First-principles data

high-pressure clinoenstatite (magnesium metasilicate) in C2/c, no. 15, at 300 kelvin by DFT-r2SCAN => upper cut-off frequency enclosing 50% of the integrated spectral thermal conductivity κ(ω) 115 1/cm, upper cut-off frequency enclosing 90% of the integrated spectral thermal conductivity κ(ω) 323 1/cm
Lu2ZrO5 in Cmcm, at 300 K by DFT-r2SCAN => upper cut-off frequency enclosing 50% of the integrated spectral thermal conductivity κ(ω) 55 1/cm, upper cut-off frequency enclosing 90% of the integrated spectral thermal conductivity κ(ω) 168 1/cm
KCoUSe3 in Cmcm, at 300 K by r2SCAN+rVV10 => upper cut-off frequency enclosing 50% of the integrated spectral thermal conductivity κ(ω) 40 1/cm, upper cut-off frequency enclosing 90% of the integrated spectral thermal conductivity κ(ω) 110 1/cm
BaBAsO5 in P3121, no. 152, at 300 kelvin by DFT-r2SCAN => upper cut-off frequency enclosing 50% of the integrated spectral thermal conductivity κ(ω) 82 1/cm, upper cut-off frequency enclosing 90% of the integrated spectral thermal conductivity κ(ω) 610 1/cm
Ca4As2Se in Fd-3m, no. 227, at 300 kelvin by r2SCAN+rVV10 => upper cut-off frequency enclosing 50% of the integrated spectral thermal conductivity κ(ω) 39 1/cm, upper cut-off frequency enclosing 90% of the integrated spectral thermal conductivity κ(ω) 111 1/cm
Mg2EuSb2 in P-3m1, no. 164, at 300 kelvin by r2SCAN+rVV10 => upper cut-off frequency enclosing 50% of the integrated spectral thermal conductivity κ(ω) 54 1/cm, upper cut-off frequency enclosing 90% of the integrated spectral thermal conductivity κ(ω) 94 1/cm
BiYTe3 in R3m, no. 160, at 600 kelvin by r2SCAN+rVV10 => upper cut-off frequency enclosing 50% of the integrated spectral thermal conductivity κ(ω) 29 1/cm, upper cut-off frequency enclosing 90% of the integrated spectral thermal conductivity κ(ω) 68 1/cm
O'3-sodium nickelate in C2/m, no. 12, at 600 kelvin by r2SCAN+U => upper cut-off frequency enclosing 50% of the integrated spectral thermal conductivity κ(ω) 151 1/cm, upper cut-off frequency enclosing 90% of the integrated spectral thermal conductivity κ(ω) 343 1/cm
mercury(II) orthoborate in R-3c, no. 167, at 300 kelvin by r2SCAN+rVV10 => upper cut-off frequency enclosing 50% of the integrated spectral thermal conductivity κ(ω) 34 1/cm, upper cut-off frequency enclosing 90% of the integrated spectral thermal conductivity κ(ω) 178 1/cm
LiSr2Be(B2O5)(BO3) in P21/c, at 300 K by DFT-r2SCAN => upper cut-off frequency enclosing 50% of the integrated spectral thermal conductivity κ(ω) 41 1/cm, upper cut-off frequency enclosing 90% of the integrated spectral thermal conductivity κ(ω) 211 1/cm
Cr8Fe3MgO16 in P-4m2, no. 115, at 600 kelvin by r2SCAN+U => upper cut-off frequency enclosing 50% of the integrated spectral thermal conductivity κ(ω) 65 1/cm, upper cut-off frequency enclosing 90% of the integrated spectral thermal conductivity κ(ω) 212 1/cm
lead diselenite in P21/c, no. 14, at 300 kelvin by DFT-r2SCAN => upper cut-off frequency enclosing 50% of the integrated spectral thermal conductivity κ(ω) 26 1/cm, upper cut-off frequency enclosing 90% of the integrated spectral thermal conductivity κ(ω) 232 1/cm
ZnBa2P2 in Ibam, no. 72, at 300 kelvin by r2SCAN+rVV10 => upper cut-off frequency enclosing 50% of the integrated spectral thermal conductivity κ(ω) 36 1/cm, upper cut-off frequency enclosing 90% of the integrated spectral thermal conductivity κ(ω) 89 1/cm
FeKSe2 in C2/c, no. 15, at 300 kelvin by r2SCAN+rVV10 => upper cut-off frequency enclosing 50% of the integrated spectral thermal conductivity κ(ω) 41 1/cm, upper cut-off frequency enclosing 90% of the integrated spectral thermal conductivity κ(ω) 237 1/cm
half-Heusler AlLiGe, at 300 kelvin by DFT-r2SCAN => upper cut-off frequency enclosing 50% of the integrated spectral thermal conductivity κ(ω) 67 1/cm, upper cut-off frequency enclosing 90% of the integrated spectral thermal conductivity κ(ω) 147 1/cm
InAuS2 in P63/mmc, no. 194, at 300 kelvin by DFT-r2SCAN => upper cut-off frequency enclosing 50% of the integrated spectral thermal conductivity κ(ω) 40 1/cm, upper cut-off frequency enclosing 90% of the integrated spectral thermal conductivity κ(ω) 104 1/cm
Na4Ga3Ge3O12BH4 in P-43n, no. 218, at 300 kelvin by DFT-r2SCAN => upper cut-off frequency enclosing 50% of the integrated spectral thermal conductivity κ(ω) 37 1/cm, upper cut-off frequency enclosing 90% of the integrated spectral thermal conductivity κ(ω) 104 1/cm
AlCuSiSe4 in I-4, no. 82, at 600 kelvin by DFT-r2SCAN => upper cut-off frequency enclosing 50% of the integrated spectral thermal conductivity κ(ω) 35 1/cm, upper cut-off frequency enclosing 90% of the integrated spectral thermal conductivity κ(ω) 62 1/cm
beta-YF3-type ytterbium trifluoride, at 300 kelvin by DFT-r2SCAN => upper cut-off frequency enclosing 50% of the integrated spectral thermal conductivity κ(ω) 55 1/cm, upper cut-off frequency enclosing 90% of the integrated spectral thermal conductivity κ(ω) 171 1/cm
AgY5Se8 in F-43m, no. 216, at 600 kelvin by r2SCAN+rVV10 => upper cut-off frequency enclosing 50% of the integrated spectral thermal conductivity κ(ω) 25 1/cm, upper cut-off frequency enclosing 90% of the integrated spectral thermal conductivity κ(ω) 94 1/cm
SrCaGa4O8 in Imm2, at 300 K by DFT-r2SCAN => upper cut-off frequency enclosing 50% of the integrated spectral thermal conductivity κ(ω) 57 1/cm, upper cut-off frequency enclosing 90% of the integrated spectral thermal conductivity κ(ω) 271 1/cm
CuGa5Te8 in P-42m, at 300 K by r2SCAN+rVV10 => upper cut-off frequency enclosing 50% of the integrated spectral thermal conductivity κ(ω) 33 1/cm, upper cut-off frequency enclosing 90% of the integrated spectral thermal conductivity κ(ω) 67 1/cm
Zn2Ba2P2O in C2/m, no. 12, at 300 kelvin by DFT-r2SCAN => upper cut-off frequency enclosing 50% of the integrated spectral thermal conductivity κ(ω) 42 1/cm, upper cut-off frequency enclosing 90% of the integrated spectral thermal conductivity κ(ω) 115 1/cm
Lu2O4 in C2/m, no. 12, at 600 kelvin by DFT-r2SCAN => upper cut-off frequency enclosing 50% of the integrated spectral thermal conductivity κ(ω) 75 1/cm, upper cut-off frequency enclosing 90% of the integrated spectral thermal conductivity κ(ω) 159 1/cm
rhombohedral calcium monouranate, at 600 kelvin by DFT-r2SCAN => upper cut-off frequency enclosing 50% of the integrated spectral thermal conductivity κ(ω) 93 1/cm, upper cut-off frequency enclosing 90% of the integrated spectral thermal conductivity κ(ω) 399 1/cm
A15 IrV3 in Pm-3n, no. 223, at 300 kelvin by DFT-r2SCAN => upper cut-off frequency enclosing 50% of the integrated spectral thermal conductivity κ(ω) 105 1/cm, upper cut-off frequency enclosing 90% of the integrated spectral thermal conductivity κ(ω) 250 1/cm
ScInS3 in Cmc21, at 300 K by r2SCAN+rVV10 => upper cut-off frequency enclosing 50% of the integrated spectral thermal conductivity κ(ω) 42 1/cm, upper cut-off frequency enclosing 90% of the integrated spectral thermal conductivity κ(ω) 104 1/cm
Co3Rb2S4 in Ibam, no. 72, at 300 kelvin by DFT-r2SCAN => upper cut-off frequency enclosing 50% of the integrated spectral thermal conductivity κ(ω) 48 1/cm, upper cut-off frequency enclosing 90% of the integrated spectral thermal conductivity κ(ω) 125 1/cm
iron trigallide in P42/mnm, no. 136, at 300 kelvin by DFT-r2SCAN => upper cut-off frequency enclosing 50% of the integrated spectral thermal conductivity κ(ω) 51 1/cm, upper cut-off frequency enclosing 90% of the integrated spectral thermal conductivity κ(ω) 162 1/cm
MoBa2O5 in Pna21, no. 33, at 600 kelvin by DFT-r2SCAN => upper cut-off frequency enclosing 50% of the integrated spectral thermal conductivity κ(ω) 43 1/cm, upper cut-off frequency enclosing 90% of the integrated spectral thermal conductivity κ(ω) 298 1/cm
scheelite-type calcium tungsten oxide, at 300 kelvin by DFT-r2SCAN => upper cut-off frequency enclosing 50% of the integrated spectral thermal conductivity κ(ω) 57 1/cm, upper cut-off frequency enclosing 90% of the integrated spectral thermal conductivity κ(ω) 297 1/cm
AgMgRhF6 in P-31c, at 600 K by DFT-r2SCAN => upper cut-off frequency enclosing 50% of the integrated spectral thermal conductivity κ(ω) 51 1/cm, upper cut-off frequency enclosing 90% of the integrated spectral thermal conductivity κ(ω) 218 1/cm